Formula  Space group  System  Method  Remark  Result
Pm-3m NbRh3(111) on C2/m In2Si2O7(110)  -  -  r2SCAN+rVV10 with HSE06 band edges  this method failed a lab check: a barrier's change between two metals on one substrate  n-SBH 1.04 eV; p-SBH 3.74 eV
cadmium(II) telluride (CdTe)  R-3m, rhombohedral  -  r2SCAN+rVV10 shifted to the HSE06 gap  -  calculated absorption edge offset above Eg 0.58 eV; direct absorption edge (α = 10 μm⁻¹) 2.50 eV; direct optical absorption coefficient α at λ = 589 nm 0.36 per μm; ideal PCE at 0.5 μm absorber thickness (direct transitions only) 13.7 %
calcium scandium oxide (CaSc2O4)  Fd-3m, cubic  Co on the Sc site  HSE06  -  transition level ε(−/2−) measured from the VBM 5.30 eV; transition level ε(−/2−) measured down from the CBM 0.27 eV
potassium tetrafluorochlorate(III) (KClF4)  I4/mcm, tetragonal  -  r2SCAN shifted to the HSE06 gap  -  index of refraction at 589 nm for light polarized perpendicular to the c-axis 1.57; refractive index for 589 nm light polarised parallel to the c-axis 1.77
Mg6Ge2Si  Immm, orthorhombic  mobile electrons  HSE06 + SOC  -  maximum PF/τ at room temperature 7.8 ×10¹⁰ W/(m K² s); maximum PF/τ at 600 K 33 ×10¹⁰ W/(m K² s); maximum PF/τ at 900 K 72 ×10¹⁰ W/(m K² s)
CaGa  Pnma  -  r²SCAN  -  plasma frequency 2.87 eV; root-mean-square Fermi velocity 3.88 ×10⁵ m/s; product of resistivity and mean free path 24.4 ×10⁻¹⁶ Ω m²; ħω_p,min 2.74 eV; ωp,max 2.93 eV; best-axis ρλ 21.8 ×10⁻¹⁶ Ω m²
YCuSn  P4/nmm, tetragonal  -  r2SCAN+SOC  -  formation energy per atom -0.65 eV per atom
SrLaPd2Sb2  P-3m1, trigonal  -  vdW-DF3-opt1  -  atomic volume 25.6 Å^3/atom